Calculated properties

Formula, Symmetry, Theory, Colour CIELAB (L*), Colour CIELAB (a*), Colour CIELAB (b*), Colour CIELAB (C*)
Au₄LaSr₃, Im-3m, r2SCAN meta-GGA, 81, 1, 59, 59